DFT results

We ran r²SCAN+rVV10 on K3Ag2Cl7 (I4/mmm) and found that its E_hull is 9 meV per atom, its E_coh is 3.00 eV atom⁻¹, its DOS at the Fermi level is 0.17 per eV per atom, its bare linear specific-heat coefficient γb is 4.8 mJ/(mol K²) and its volumetric mass density is 3.03 g/cm3.
When AgAu3In (P21/m) is calculated with r2SCAN meta-GGA, the E_hull is 40 meV per atom, the E_coh is 3.22 eV atom⁻¹, the DOS at the Fermi level is 0.28 per eV per atom, the bare linear specific-heat coefficient γb is 3.30 mJ/(mol K²), the volumetric mass density is 14.8 g/cm3 and the SOC-corrected formation energy is -0.110 eV atom⁻¹.
We ran PBEsol+DMFT on Fe2CoNi (R3m) and found that its Sommerfeld coefficient γ is 53.84 mJ/(mol K²).
We ran r2SCAN meta-GGA on CaIn2F8 (C2/m) and found that its entropy of lattice vibrations at 50 K is 28 J/(mol K), its entropy of lattice vibrations at 100 K is 86 J/(mol K), its entropy of lattice vibrations at 200 K is 198 J/(mol K), its entropy of lattice vibrations at 298 K is 286 J/(mol K), its entropy of lattice vibrations at 600 K is 462 J/(mol K) and its entropy of lattice vibrations at 1000 K is 598 J/(mol K).
When Ge3TiO8 (P2/m) is calculated with DFT (PBEsol), the lowest optical phonon frequency at Γ (imaginary shown as negative) is 102.6 cm-1, the mean coefficient of linear thermal expansion at T = 300 K is 6.431 ppm/K, the overall Grueneisen parameter (T = 300 K) is 1.407, the molar heat capacity at constant pressure and 300 K is 214.9 J/(mol K) and the S(298.15 K) is 183.4 J/(mol K).
When V3Sb4 (C2/m) is calculated with r2SCAN meta-GGA, the E_hull is 0.0 meV per atom, the E_coh is 3.70 eV atom⁻¹, the DOS at the Fermi level is 0.20 per eV per atom, the bare linear specific-heat coefficient γb is 3.36 mJ/(mol K²), the volumetric mass density is 7.13 g/cm3 and the SOC-corrected formation energy is -0.245 eV atom⁻¹.
When CsNaLaRuO6 (F-43m) is calculated with PBEsol+DMFT, the Sommerfeld coefficient γ is 23.22 mJ/(mol K²).
When Th2PuS3 (C2/m) is calculated with r2SCAN meta-GGA, the E_hull is 11 meV per atom, the E_coh is 6.08 eV atom⁻¹, the DOS at the Fermi level is 0.67 per eV per atom, the bare linear specific-heat coefficient γb is 9.42 mJ/(mol K²), the volumetric mass density is 9.64 g/cm3 and the SOC-corrected formation energy is -2.056 eV atom⁻¹.
When SrRuIrSi2 (I-4m2) is calculated with r2SCAN meta-GGA, the E_hull is 0.0 meV per atom, the E_coh is 5.78 eV atom⁻¹, the DOS at the Fermi level is 0.40 per eV per atom, the bare linear specific-heat coefficient γb is 4.70 mJ/(mol K²), the volumetric mass density is 8.03 g/cm3 and the SOC-corrected formation energy is -0.862 eV atom⁻¹.
We ran r2SCAN meta-GGA on YSc2ZrN4 (P2/m) and found that its E_hull is 44 meV per atom, its E_coh is 6.69 eV atom⁻¹, its DOS at the Fermi level is 0.15 per eV per atom, its bare linear specific-heat coefficient γb is 2.80 mJ/(mol K²) and its volumetric mass density is 5.50 g/cm3.
When NiAs-type scandium monotelluride (ScTe) is calculated with r²SCAN, harmonic, at constant volume, the r2SCAN harmonic phonon heat capacity at 298 K is 47.8 J/(mol K).
When LaAgZn (C2/m) is calculated with r2SCAN meta-GGA, the E_hull is 11 meV per atom, the E_coh is 3.10 eV atom⁻¹, the DOS at the Fermi level is 0.69 per eV per atom, the bare linear specific-heat coefficient γb is 4.89 mJ/(mol K²) and the volumetric mass density is 7.41 g/cm3.